First-principles data

Compound & Symmetry & Functional & Electron–phonon coupling constant times mean square phonon energy (r2SCAN, including any spin–orbit correction) [meV²] & Logarithmically averaged phonon energy ħω_log [meV] \\
\hline
Pd5HoAs & No. 123 & r2SCAN meta-GGA & 52 & 13.0 \\